{"compound": "CrMgBO4", "space_group": "Pnma, orthorhombic", "method": "r2SCAN+U", "G [GPa]": 111, "Young modulus [GPa]": 274, "Poisson's ratio": 0.24, "calculated density [g/cm3]": 3.94, "K [GPa]": 172, "universal anisotropic index": 0.26}
{"compound": "SnGa3Pt4Ba2", "space_group": "P-4m2, tetragonal", "method": "r²SCAN", "G [GPa]": 20.5, "Young modulus [GPa]": 57.2, "Poisson's ratio": 0.40, "calculated density [g/cm3]": 10.5, "K [GPa]": 93.0}
{"compound": "cesium hexafluorocobaltate(IV)", "space_group": "Fm-3m, cubic", "method": "r2SCAN+U", "G [GPa]": 7, "Young modulus [GPa]": 19}
{"compound": "MnSrPF", "space_group": "P4/nmm, tetragonal", "method": "r²SCAN", "G [GPa]": 40, "Young modulus [GPa]": 99}
{"compound": "PrNi2GeP", "space_group": "P4/nmm", "method": "r²SCAN", "G [GPa]": 62, "Young modulus [GPa]": 160}
{"compound": "AuNi9Nb2", "space_group": "P4/mmm, tetragonal", "method": "r²SCAN", "G [GPa]": 93.9, "Young modulus [GPa]": 246, "Poisson's ratio": 0.31, "calculated density [g/cm3]": 10.4, "K [GPa]": 217, "universal anisotropic index": 0.37}
{"compound": "Hf4CN2", "space_group": "C2/m", "method": "r²SCAN", "G [GPa]": 136, "Young modulus [GPa]": 339}
{"compound": "Co2FeY2", "space_group": "Immm, orthorhombic", "method": "r²SCAN", "G [GPa]": 27, "Young modulus [GPa]": 74}